Na2S5Si2 in Cmcm, wavelength: 355, thickness: 2000, diameter: 80, bias: 5, gap: HSE06, bands: semilocal, hole mobility: 0.8 / a photodiode's simulation (drift-diffusion from r2SCAN+rVV10 and HSE06, with an input set by hand) (remark: with an input set by hand) / quantum efficiency at 355 nm: 0.00 % / bandwidth-efficiency product: 0.00 GHz